DFT results

1. TiCoN (P4/nmm, tetragonal), double counting: following, bands: pbesol, kelvin: 600: PBEsol+DMFT at 600 K magnetic-ion character at the poorer band edge in DMFT, set to 0 if gapless or if a wide band determines the gap 0.00 %
2. CrInBi2O6 (P2_1/c, monoclinic), (10-1) face, top layer 2 O, then O, Bi2InCr, O, 2 O and O, from the bulk band edges: HSE06 VBM depth below vacuum 5.61 eV
3. Ca3SbN (Pm-3m, cubic), temperature: 300, doping: 20: r²SCAN complexity factor N_v*K* at an electron doping level of 10²⁰ cm⁻³ and T = 300 K 2.0, best-to-worst-axis S²σ ratio at 300 K, at the electron concentration that maximises the best-axis S²σ 1.0, N_v*K* for holes (p = 10²⁰ cm⁻³, T = 300 K) 1.3, ratio of the maximum p-type power factor along the best axis to the worst-axis power factor at the same carrier concentration and 300 K 1.0
4. GaTi3N (P4/mbm, tetragonal), (100) face, 8.5 Å thin film: LDA (remark: doubtful: it includes the strain energy of another functional's geometry) γ_surf 2.51 J/m²
5. Pt9TiZr2 (P4/mmm, tetragonal): r²SCAN mean ε2 over 800–2500 nm (interband only, no Drude term) 22
6. α-Zr2O9P2, (20-1) face, top layer O, then O and P, from the bulk band edges: r²SCAN VBM depth below vacuum 8.18 eV
7. SnHgCu2Te2Se2 (C2, monoclinic), Sb substituting for Sn, under the most favorable growth conditions for the defect: r2SCAN+rVV10 with HSE06 band edges (remark: further charges may be stable) ΔE_f(q = +1) with the Fermi energy at the VBM 0.35 eV
8. AlTi3O (Cmcm, orthorhombic): anisotropic Eliashberg theory in r2SCAN anisotropic Eliashberg Tc with the r2SCAN functional (incl. SOC correction, if any) 0.5 K
9. PdAl2 (Fm-3m), Fe substituting for Pd, 1 in 16: r²SCAN density of electronic states g(E) within roughly 0.4 eV on either side of the Fermi level 0.381 states/eV per atom
10. AlZn2AuY4 (R-3m, rhombohedral): r²SCAN ΔH_f -0.54 eV/atom
11. zircon-type ScAsO4: r²SCAN ε_s 12.7
12. In0.5625Al0.4375P/In0.875Al0.125P on In0.5625Al0.4375P(110): HSE06 with spin–orbit coupling hole barrier from In0.5625Al0.4375P into In0.875Al0.125P -0.325 eV, computed E_g(In0.5625Al0.4375P) 2.202 eV, computed E_g(In0.875Al0.125P) 1.707 eV
13. Imm2 Cu2GeTe3(010) on R3m InGaZnO4(11-20): r2SCAN+rVV10 with HSE06 band edges (remark: this method failed a lab check: a barrier's change between two metals on one substrate) n-type barrier height 0.387 eV, p-type barrier height 2.60 eV
14. Al3Fe5 (Im-3m, cubic), under biaxial strain of -1% in the (001) plane: PBEsol density of electronic states g(E) within roughly 0.2 eV on either side of the Fermi level 0.951 states/eV per atom, near-E_F spin polarization -43.42 %, highest spin moment of any atom 2.112 Bohr magnetons, magnetocrystalline anisotropy energy (positive for an easy axis) -0.009 meV/atom, uniaxial magnetocrystalline anisotropy constant K_u (positive for easy axis) -0.126 MJ/m³, orbital moment m_orb of the most strongly magnetic element 0.031 Bohr magnetons
15. OsTl2Cl4F2 (C2/m, monoclinic): r2SCAN+rVV10 E_above_hull 9 meV/atom, cohesive energy (E_coh) 3.60 eV/atom, ρ_calc 6.38 g cm⁻³, formation enthalpy with spin-orbit coupling -1.300 eV/atom
16. cristobalite-like GeSe2 (I-42d, tetragonal): DD-r2SCANH with spin-orbit coupling computed electronic band gap 2.55 eV [measured: GeSe2 (amorphous): optical gap 2.25 eV]